Computed values

## KPu2Cl6 (P-31m)
r²SCAN+U results
Cl quadrupolar coupling constant C_Q (absolute value): 7.05 MHz
highest Cl NQR frequency: 3.55 MHz

## amorphous Hf69Sc16Ti15 oxide
r²SCAN+rVV10 results
remark: a learned potential made the glass
300 K min. thermal conductivity (Cahill-Pohl): 0.95 W m-1 K-1
Cahill–Pohl κ_min(T → ∞): 1.1 W m-1 K-1
compressional wave velocity: 4.97 km/s
shear-wave velocity V_S: 2.55 km/s

## PtSi/CdZnTe₂(001)
r²SCAN with HSE06 band edges results
remark: this method failed a lab check: a barrier's change between two contacts on one III–V crystal; this method failed a lab check: a barrier's change between two nitrides or other such compounds on Si or Ge
electron barrier height: 0.73 eV
hole barrier height: 0.74 eV

## tetragonal PrSmO₂Cl₂ (P4mm, No. 99)
hybrid DFT (HSE06) results
remark: 4f levels left out
calculated energy band gap: 6.06 eV

## sylvanite (AgAuTe₄)
revTPSS results
enthalpy of formation: -0.02 eV/atom

## P63/mmc LiNbO2(0001) on R-3 CaSnO3(0001)
r²SCAN+rVV10 with HSE06 band edges results
valence band discontinuity ΔE_v (positive if higher in LiNbO₂): 4.91 eV
conduction band discontinuity ΔE_c (positive if higher in LiNbO₂): 2.47 eV

## SrGe2As2 (R-3m)
hybrid DFT (HSE06) results
calculated E_g^dir: 0.14 eV
calculated band gap with SOC: 0.09 eV
calculated smallest direct gap including spin–orbit coupling (SOC): 0.12 eV

## orthorhombic TaNbV (Imma, No. 74)
DFT (PBEsol) results
calculated energy band gap: 0.00 eV

## triclinic BaCr₂(P₂O₇)₂(011̄) slab (P1̄, No. 2), terminated by O (out of CrO) over Cr (out of CrO) and O
r²SCAN+U results
displacement of surface oxygen atoms away from the middle of the slab: -0.04 Å

## W(110)/NbC(110) (rock salt structure)
r²SCAN+rVV10 results
work of separation W_sep: 5.22 J/m²
work of adhesion (limited to the metal's work of cohesion): 5.22 J/m²
contact angle (CA): 71 °
equilibrium interfacial distance d_0: 1.88 Å

## CuF2 (Pbcn)
hybrid DFT (HSE06) results
calculated E_g^dir: 4.92 eV

## monoclinic Mg₃Zn₄Al₂ (C2/m, No. 12)
DFT (r2SCAN) results
electric field gradient V_zz at Al: 2.03 ×10²¹ V/m²
Al-site field-gradient asymmetry parameter: 0.05
Al quadrupolar coupling constant C_Q (absolute value): 7.21 MHz
highest Al NQR frequency: 2.16 MHz

## orthorhombic Mg₃Ir₂Ga₉ (Immm, No. 71)
DFT (r2SCAN) results
volume: 16.6 Å³/atom

## rhombohedral K₂MgRh₂O₆ (R3̄, No. 148)
DFT (r2SCAN) results
Mg quadrupolar coupling constant C_Q (absolute value): 3.53 MHz
highest Mg NQR frequency: 1.06 MHz
electric field gradient V_zz at Rh: 4.49 ×10²¹ V/m²
Rh-site field-gradient asymmetry parameter: 0.00
electric field gradient V_zz at O: -7.06 ×10²¹ V/m²
O-site field-gradient asymmetry parameter: 0.58

## rhombohedral Rb₄YbI₆ (R3̄c, No. 167)
r²SCAN shifted to the HSE06 gap + spin-orbit coupling results
static refractive index n(0): 1.72
electronic dielectric constant: 2.97
n at 589 nm: 1.76
birefringence in the long-wavelength limit: 0.005
Δn at 589 nm: 0.008
optical absorption edge at 1 μm⁻¹ (direct transitions only): 3.03 eV

## hexagonal Al₇C₃N₃ (P6₃mc, No. 186)
DFT (r2SCAN) results
unscreened plasma frequency: 1.48 eV
root-mean-square Fermi velocity: 3.02 ×10⁵ m/s
electrical resistivity times electron MFP: 80.1 ×10⁻¹⁶ Ω m²
minimum unscreened plasma frequency: 0.12 eV
largest principal plasma frequency: 1.81 eV
ρλ product along the best axis: 53.5 ×10⁻¹⁶ Ω m²